Simulation summary

With r²SCAN, we obtain for GdMnB4 (Pbam, no. 55) an elastic modulus c11 of 490 GPa, an elastic modulus c12 of 53.9 GPa, an elastic modulus c13 of 75.3 GPa, an elastic modulus c22 of 482 GPa, an elastic modulus c23 of 79.3 GPa and an elastic modulus c33 of 342 GPa.
Calculations on MnPtO4 (P21/c, no. 14) with r2SCAN+U yield an elastic modulus c44 of 161 GPa, an elastic modulus c55 of 118 GPa, an elastic modulus c66 of 206 GPa, an elastic modulus c15 of 40.9 GPa, an elastic modulus c25 of -16.2 GPa and an elastic modulus c35 of 48.9 GPa.
Calculations on Sc5RhPd4 (P4/mmm, no. 123) with r²SCAN yield an elastic modulus c11 of 162 GPa, an elastic modulus c12 of 118 GPa, an elastic modulus c13 of 99.4 GPa, an elastic modulus c33 of 184 GPa, an elastic modulus c44 of 46.7 GPa and an elastic modulus c66 of 45.1 GPa.
With r2SCAN+U, we obtain for monazite CePO4 an elastic modulus c46 of -12.6 GPa.
Calculations on ordered Bi2Te2.5S0.5 (Cm, no. 8) with r2SCAN+rVV10 yield an elastic modulus c44 of 27.9 GPa, an elastic modulus c55 of 20.7 GPa, an elastic modulus c66 of 17.0 GPa, an elastic modulus c15 of -2.7 GPa, an elastic modulus c25 of 9.5 GPa and an elastic modulus c35 of -10.5 GPa.
With r²SCAN, we obtain for IrGe4 (Ccce, no. 68) an elastic modulus c44 of 32.1 GPa, an elastic modulus c55 of 97.6 GPa and an elastic modulus c66 of 51.4 GPa.
With r2SCAN+U, we obtain for PbCo3(P2O7)2 (P21/c, no. 14) an elastic modulus c44 of 46.3 GPa, an elastic modulus c55 of 50.6 GPa, an elastic modulus c66 of 49.8 GPa, an elastic modulus c15 of -6.3 GPa, an elastic modulus c25 of 11.0 GPa and an elastic modulus c35 of 6.1 GPa.
With r²SCAN, we obtain for Y2Mo3Si4 (P21/c) an elastic modulus c44 of 105 GPa, an elastic modulus c55 of 102 GPa, an elastic modulus c66 of 123 GPa, an elastic modulus c15 of -0.8 GPa, an elastic modulus c25 of -10.7 GPa and an elastic modulus c35 of 8.9 GPa.
With r²SCAN, we obtain for GdCu2 (Imma, no. 74) an elastic modulus c11 of 135 GPa, an elastic modulus c12 of 61.0 GPa, an elastic modulus c13 of 91.9 GPa, an elastic modulus c22 of 102 GPa, an elastic modulus c23 of 57.6 GPa and an elastic modulus c33 of 118 GPa.
Calculations on TmFe2Ge2 (I4/mmm, no. 139) with r²SCAN yield an elastic modulus c11 of 171 GPa, an elastic modulus c12 of 102 GPa, an elastic modulus c13 of 76.7 GPa, an elastic modulus c33 of 201 GPa, an elastic modulus c44 of 56.6 GPa and an elastic modulus c66 of 85.0 GPa.
With r²SCAN, we obtain for La3AuZn2 (P4/mmm) an elastic modulus c11 of 87.1 GPa, an elastic modulus c12 of 42.2 GPa, an elastic modulus c13 of 41.6 GPa, an elastic modulus c33 of 79.9 GPa, an elastic modulus c44 of 28.1 GPa and an elastic modulus c66 of 34.0 GPa.
Calculations on La2Pt3Si (Pmm2, no. 25) with r²SCAN yield an elastic modulus c44 of 15.6 GPa, an elastic modulus c55 of 26.1 GPa and an elastic modulus c66 of 30.5 GPa.
Calculations on C7H5ClN2O2 (P-1, no. 2) with r2SCAN+rVV10 yield an elastic modulus c45 of 0.0 GPa, an elastic modulus c46 of -0.4 GPa and an elastic modulus c56 of 0.8 GPa.
With r²SCAN, we obtain for Zr4C3 (C2/m, no. 12) an elastic modulus c46 of -6.0 GPa.
With r²SCAN, we obtain for Cr2SiB2 (Cmmm, no. 65) an elastic modulus c44 of 127 GPa, an elastic modulus c55 of 207 GPa and an elastic modulus c66 of 137 GPa.
With r²SCAN, we obtain for La2Pt3Zn2 (Cmcm, no. 63) an elastic modulus c11 of 148 GPa, an elastic modulus c12 of 79.0 GPa, an elastic modulus c13 of 98.2 GPa, an elastic modulus c22 of 158 GPa, an elastic modulus c23 of 77.0 GPa and an elastic modulus c33 of 129 GPa.
Calculations on Sr2Pt8P (Amm2) with r²SCAN yield an elastic modulus c44 of 52.6 GPa, an elastic modulus c55 of 65.7 GPa and an elastic modulus c66 of 74.7 GPa.
Calculations on Fe2CrO4 (P41, no. 76) with r2SCAN+U yield an elastic modulus c16 of 0.7 GPa.
With r2SCAN+U, we obtain for Sr10FeRu4O20 (I4/m, no. 87) an elastic modulus c11 of 246 GPa, an elastic modulus c12 of 91.1 GPa, an elastic modulus c13 of 86.1 GPa, an elastic modulus c33 of 242 GPa, an elastic modulus c44 of 64.7 GPa and an elastic modulus c66 of 90.0 GPa.
Calculations on Cu9Ti2O6(B2O5)2(BO3)2 (P-1, no. 2) with r²SCAN yield an elastic modulus c44 of 77.5 GPa, an elastic modulus c55 of 58.3 GPa, an elastic modulus c66 of 30.2 GPa, an elastic modulus c14 of -2.3 GPa, an elastic modulus c15 of 37.0 GPa and an elastic modulus c16 of 5.9 GPa.
Calculations on NaAg2 (Fd-3m, no. 227) with r²SCAN yield an elastic modulus c11 of 76.4 GPa, an elastic modulus c12 of 43.4 GPa and an elastic modulus c44 of 27.4 GPa.
Calculations on Sc2GaSn (P21/m, no. 11) with r²SCAN yield an elastic modulus c46 of 17.3 GPa.
Calculations on CaBiTeO6 (P-31c, no. 163) with r²SCAN yield an elastic modulus c11 of 204 GPa, an elastic modulus c12 of 112 GPa, an elastic modulus c13 of 53.5 GPa, an elastic modulus c33 of 89.3 GPa, an elastic modulus c44 of 44.4 GPa and an elastic modulus c15 of 6.0 GPa.
With r²SCAN, we obtain for La2CuAlSe5 (Cmc21, no. 36) an elastic modulus c44 of 25.3 GPa, an elastic modulus c55 of 41.2 GPa and an elastic modulus c66 of 41.6 GPa.
With r2SCAN+rVV10, we obtain for Ba4Fe3Se10 (P21/c, no. 14) an elastic modulus c44 of 24.6 GPa, an elastic modulus c55 of 24.0 GPa, an elastic modulus c66 of 35.8 GPa, an elastic modulus c15 of 1.9 GPa, an elastic modulus c25 of 0.6 GPa and an elastic modulus c35 of -1.0 GPa.
With r²SCAN, we obtain for bcc Th (remark: elastically unstable) an elastic modulus c11 of 34.1 GPa, an elastic modulus c12 of 72.6 GPa and an elastic modulus c44 of 38.1 GPa.
Calculations on Sr2Ir4SnGe3 (P-4m2, no. 115) with r²SCAN yield an elastic modulus c11 of 181 GPa, an elastic modulus c12 of 111 GPa, an elastic modulus c13 of 106 GPa, an elastic modulus c33 of 183 GPa, an elastic modulus c44 of 53.4 GPa and an elastic modulus c66 of 58.9 GPa.
Calculations on GaTaO4 (Pna21, no. 33) with r²SCAN yield an elastic modulus c44 of 111 GPa, an elastic modulus c55 of 79.1 GPa and an elastic modulus c66 of 76.2 GPa.
Calculations on β-BiNbO4 with r²SCAN yield an elastic modulus c44 of 37.0 GPa, an elastic modulus c55 of 64.9 GPa, an elastic modulus c66 of 55.0 GPa, an elastic modulus c14 of -9.0 GPa, an elastic modulus c15 of -12.5 GPa and an elastic modulus c16 of 17.4 GPa.
With r2SCAN+U, we obtain for Ba3MgU2O9 (P-3m1, no. 164) an elastic modulus c11 of 198 GPa, an elastic modulus c12 of 77.3 GPa, an elastic modulus c13 of 76.1 GPa, an elastic modulus c33 of 203 GPa, an elastic modulus c44 of 59.9 GPa and an elastic modulus c14 of 3.2 GPa.
Calculations on IrZnGa4 (I4/mcm) with r²SCAN yield an elastic modulus c11 of 160 GPa, an elastic modulus c12 of 66.5 GPa, an elastic modulus c13 of 72.0 GPa, an elastic modulus c33 of 242 GPa, an elastic modulus c44 of 8.4 GPa and an elastic modulus c66 of 36.3 GPa.
Calculations on Zn3AsP (P21/m, no. 11) with r²SCAN yield an elastic modulus c44 of 14.6 GPa, an elastic modulus c55 of 34.1 GPa, an elastic modulus c66 of 39.8 GPa, an elastic modulus c15 of 14.8 GPa, an elastic modulus c25 of 7.5 GPa and an elastic modulus c35 of 10.9 GPa.